At the DFT-r2SCAN level, Mg3AlN3 in R3m shows a unit cell volume (hexagonal axes) of 247.6 Å³ and a number of atoms in the cell of 21.
At the DFT-r2SCAN level, Sr3RhO5 in P4/mbm, no. 127 shows a volume of the conventional unit cell (Z = 2) of 262.4 Å³.
According to DFT-PBE, HfAlB4 in Pmmm, no. 47 has a unit cell volume of 55.62 Å³ and a number of formula units Z of 1.
According to SevenNet-l3i5 (machine-learned potential), AlCuF6 in R-3, no. 148 has a volume of the unit cell (hexagonal axes, 24 atoms) of 275.8 Å³.
At the WC level, TiNb2MoN4 in P2/m, no. 10 shows a conventional cell volume (8 atoms) of 82.04 Å³.
According to DFT-PBE, In4NP2As in R3m has a unit cell volume (hexagonal axes, Z = 3) of 586.1 Å³.
According to DFT-PBEsol, Cu2AgInP2O8 in C2/m, no. 12 has a cell volume V of 341.8 Å³ and a number of formula units Z of 2.
According to rev-vdW-DF2, Pb3TeO6 in P2_1/m, no. 11 has a unit cell volume of 364.6 Å³ and a number of formula units Z of 2.
At the HSEsol level, Cs2HgSe2 in Pbam shows a unit-cell volume (10 atoms) of 400.3 Å³.
At the DFT-r2SCAN level, Ta3CN2 in Amm2, no. 38 shows a unit cell volume (Z = 2) of 139.4 Å³.
At the DFT-PBEsol level, ScZrCoZn in P4mm, no. 99 shows a unit cell volume (4 atoms) of 66.15 Å³.
According to r2SCANh, Ca7GeTa12O38 in R3, no. 146 has a volume of the unit cell (hexagonal axes) of 2392 Å³, a number of formula units Z of 3 and a volume per atom of 13.75 Å³.
At the DFT-r2SCAN level, CsK2(O2)3 in P6/mmm, no. 191 shows a conventional cell volume of 171.6 Å³, a number of atoms in the cell of 9 and a volume per atom of 19.07 Å³.
At the optB88-vdW level, CaZn2N2 in P-3m1, no. 164 shows a unit cell volume (Z = 1) of 62.30 Å³ and a volume per atom of 12.46 Å³.
According to DFT-PBEsol, In6Al2P7As in P3m1, no. 156 has a volume of the conventional unit cell of 390.5 Å³ and a number of formula units Z of 1.
According to DFT-HSE06, RhAg in P-3m1, no. 164 has a cell volume of 61.89 Å³ and a number of atoms in the cell of 4.